compound  symmetry  experiment  theory  result
La₂Au₄Al₃Si  P4̄m2  -  DFT-r2SCAN  energy above hull 40 meV/atom; cohesive energy 4.47 eV/atom; states at Fermi level 0.51 per eV per atom; unenhanced Sommerfeld coefficient 12.1 mJ/(mol K²); density 9.53 g/cm³; formation energy with spin-orbit coupling -0.809 eV/atom
TiRh₄Pt₄  Cm  -  DFT-r2SCAN  energy above hull 39 meV/atom; cohesive energy 5.85 eV/atom; states at Fermi level 1.02 per eV per atom; unenhanced Sommerfeld coefficient 21.69 mJ/(mol K²); density 15.76 g/cm³; formation energy with spin-orbit coupling -0.388 eV/atom
Sc₈RhSn₂  Immm  -  DFT-r2SCAN  energy above hull 77 meV/atom; cohesive energy 4.52 eV/atom; states at Fermi level 0.68 per eV per atom; unenhanced Sommerfeld coefficient 17.6 mJ/(mol K²); density 4.74 g/cm³; formation energy with spin-orbit coupling -0.506 eV/atom
TlV2TeO8  C2/m  -  DFT-r2SCAN  energy above hull 57 meV/atom; cohesive energy 4.89 eV/atom; states at Fermi level 0.19 per eV per atom; unenhanced Sommerfeld coefficient 5.5 mJ/(mol K²); density 4.68 g/cm³; formation energy with spin-orbit coupling -1.830 eV/atom
V₁₃Mo₂  P1̄  -  DFT-r2SCAN  energy above hull 5 meV/atom; cohesive energy 4.85 eV/atom; states at Fermi level 1.07 per eV per atom; unenhanced Sommerfeld coefficient 37.8 mJ/(mol K²); density 6.90 g/cm³
BaIn₃Bi₄  C2/m  -  r2SCAN+rVV10  energy above hull 112 meV/atom; cohesive energy 2.78 eV/atom; states at Fermi level 0.41 per eV per atom; unenhanced Sommerfeld coefficient 7.84 mJ/(mol K²); density 8.39 g/cm³; formation energy with spin-orbit coupling -0.233 eV/atom
La₂Ni₄As₃P  P4̄m2  -  DFT-r2SCAN  energy above hull 31 meV/atom; cohesive energy 4.80 eV/atom; states at Fermi level 0.40 per eV per atom; unenhanced Sommerfeld coefficient 9.4 mJ/(mol K²); density 7.66 g/cm³
orthorhombic Pd₂Sn  -  density = 11.08 g/cm³ (paolovite, calculated from cell, X-ray)  DFT-r2SCAN  energy above hull 0.0 meV/atom; cohesive energy 4.35 eV/atom; states at Fermi level 0.36 per eV per atom; unenhanced Sommerfeld coefficient 2.55 mJ/(mol K²); density 10.91 g/cm³; formation energy with spin-orbit coupling -0.521 eV/atom
Cr₃Pd₁₂Al  P4/mmm  -  DFT-r2SCAN  energy above hull 12 meV/atom; cohesive energy 4.22 eV/atom; states at Fermi level 1.17 per eV per atom; unenhanced Sommerfeld coefficient 44.0 mJ/(mol K²); density 10.32 g/cm³
Ti₃Nb₂Mn₃  Immm  -  DFT-r2SCAN  energy above hull 38 meV/atom; cohesive energy 4.63 eV/atom; states at Fermi level 1.05 per eV per atom; unenhanced Sommerfeld coefficient 19.84 mJ/(mol K²); density 6.66 g/cm³
ScFe₃Rh₄  P4/mmm  -  DFT-r2SCAN  energy above hull 30 meV/atom; cohesive energy 5.39 eV/atom; states at Fermi level 0.67 per eV per atom; unenhanced Sommerfeld coefficient 12.64 mJ/(mol K²); density 9.18 g/cm³
Ti2FePd  P4/mmm  -  DFT-r2SCAN  energy above hull 0.0 meV/atom; cohesive energy 4.93 eV/atom; states at Fermi level 0.64 per eV per atom; unenhanced Sommerfeld coefficient 6.08 mJ/(mol K²); density 7.34 g/cm³
Mg₇Ga₅Sn  Imm2  -  DFT-r2SCAN  energy above hull 144 meV/atom; cohesive energy 2.31 eV/atom; states at Fermi level 0.40 per eV per atom; unenhanced Sommerfeld coefficient 12.2 mJ/(mol K²); density 3.96 g/cm³; formation energy with spin-orbit coupling -0.049 eV/atom
CuGa₂S₄  P4̄2m  -  DFT-r2SCAN  energy above hull 65 meV/atom; cohesive energy 3.69 eV/atom; states at Fermi level 0.47 per eV per atom; unenhanced Sommerfeld coefficient 7.70 mJ/(mol K²); density 3.88 g/cm³
Sc₅AsS₅  C2/m  -  DFT-r2SCAN  energy above hull 11 meV/atom; cohesive energy 5.53 eV/atom; states at Fermi level 0.31 per eV per atom; unenhanced Sommerfeld coefficient 8.0 mJ/(mol K²); density 3.52 g/cm³
Mn₂AlO₆  P3̄1m  -  r2SCAN+U  energy above hull 111 meV/atom; states at Fermi level 0.67 per eV per atom; unenhanced Sommerfeld coefficient 14.31 mJ/(mol K²); density 4.75 g/cm³
Ta2NbSe4S2  P3m1  -  r2SCAN+rVV10  energy above hull 37 meV/atom; cohesive energy 5.51 eV/atom; states at Fermi level 0.46 per eV per atom; unenhanced Sommerfeld coefficient 9.81 mJ/(mol K²); density 6.98 g/cm³; formation energy with spin-orbit coupling -1.017 eV/atom
PtGaSi  F4̄3m  -  DFT-r2SCAN  energy above hull 26 meV/atom; cohesive energy 4.94 eV/atom; states at Fermi level 0.34 per eV per atom; unenhanced Sommerfeld coefficient 2.37 mJ/(mol K²); density 9.74 g/cm³; formation energy with spin-orbit coupling -0.542 eV/atom
Mg₂ZnSb₂  Ibam  -  DFT-r2SCAN  energy above hull 62 meV/atom; cohesive energy 2.30 eV/atom; states at Fermi level 0.10 per eV per atom; unenhanced Sommerfeld coefficient 1.15 mJ/(mol K²); density 4.96 g/cm³; formation energy with spin-orbit coupling -0.301 eV/atom
Ti5Ru4Cu  P4/mmm  -  DFT-r2SCAN  energy above hull 29 meV/atom; cohesive energy 5.92 eV/atom; states at Fermi level 0.53 per eV per atom; unenhanced Sommerfeld coefficient 12.4 mJ/(mol K²); density 8.16 g/cm³
IrPd3B2  C2/m  -  DFT-r2SCAN  energy above hull 45 meV/atom; cohesive energy 5.55 eV/atom; states at Fermi level 0.28 per eV per atom; unenhanced Sommerfeld coefficient 4.02 mJ/(mol K²); density 11.64 g/cm³; formation energy with spin-orbit coupling -0.236 eV/atom
AlTi₃N₄  Pm3̄m  -  DFT-r2SCAN  energy above hull 169 meV/atom; cohesive energy 6.30 eV/atom; states at Fermi level 0.37 per eV per atom; unenhanced Sommerfeld coefficient 6.96 mJ/(mol K²); density 5.07 g/cm³
BaScSn  P4/nmm  -  DFT-r2SCAN  energy above hull 17 meV/atom; cohesive energy 3.81 eV/atom; states at Fermi level 0.21 per eV per atom; unenhanced Sommerfeld coefficient 1.50 mJ/(mol K²); density 4.83 g/cm³; formation energy with spin-orbit coupling -0.705 eV/atom
CaPtAu₃  Cmcm  -  DFT-r2SCAN  energy above hull 57 meV/atom; cohesive energy 4.13 eV/atom; states at Fermi level 0.35 per eV per atom; unenhanced Sommerfeld coefficient 4.15 mJ/(mol K²); density 13.59 g/cm³; formation energy with spin-orbit coupling -0.518 eV/atom
LaAgGa  Imm2  -  DFT-r2SCAN  energy above hull 0.0 meV/atom; cohesive energy 3.78 eV/atom; states at Fermi level 0.44 per eV per atom; unenhanced Sommerfeld coefficient 3.15 mJ/(mol K²); density 7.43 g/cm³
BaPd₃  R3̄m  -  DFT-r2SCAN  energy above hull 0.0 meV/atom; cohesive energy 4.10 eV/atom; states at Fermi level 0.78 per eV per atom; unenhanced Sommerfeld coefficient 7.36 mJ/(mol K²); density 9.30 g/cm³
Pd₅CuAl₆  Cmmm  -  DFT-r2SCAN  energy above hull 24 meV/atom; cohesive energy 4.62 eV/atom; states at Fermi level 0.26 per eV per atom; unenhanced Sommerfeld coefficient 7.2 mJ/(mol K²); density 7.48 g/cm³
Sc5NS4  I4/mmm  -  DFT-r2SCAN  energy above hull 93 meV/atom; cohesive energy 5.72 eV/atom; states at Fermi level 0.40 per eV per atom; unenhanced Sommerfeld coefficient 9.4 mJ/(mol K²); density 3.67 g/cm³
DyRhGe2  Immm  -  DFT-r2SCAN  energy above hull 0.0 meV/atom; states at Fermi level 0.25 per eV per atom; unenhanced Sommerfeld coefficient 2.32 mJ/(mol K²); density 9.12 g/cm³
Zr₁₀Ir₃Pt₃  P6̄2m  -  DFT-r2SCAN  energy above hull 29 meV/atom; cohesive energy 6.81 eV/atom; states at Fermi level 0.94 per eV per atom; unenhanced Sommerfeld coefficient 35.5 mJ/(mol K²); density 10.99 g/cm³; formation energy with spin-orbit coupling -0.865 eV/atom
LaNiBN  P4/nmm  -  DFT-r2SCAN  energy above hull 4 meV/atom; cohesive energy 5.93 eV/atom; states at Fermi level 0.44 per eV per atom; unenhanced Sommerfeld coefficient 4.12 mJ/(mol K²); density 7.12 g/cm³
MgFe₄Ge₆  I4̄2m  -  DFT-r2SCAN  energy above hull 138 meV/atom; cohesive energy 3.91 eV/atom; states at Fermi level 0.13 per eV per atom; unenhanced Sommerfeld coefficient 3.5 mJ/(mol K²); density 6.76 g/cm³